DFT results

With DFT (LDA), we obtain for ZrTi3N4 (space group C2/m, #12) a unit cell volume of 156.3 Å³ and a number of formula units Z of 2.